(001) chalcopyrite-ordered InGaAs2 surface, outermost layer half a plane of As, subsurface InGa
functional: r2SCAN+rVV10
outer atoms move out from slab middle (As): 0.05 Å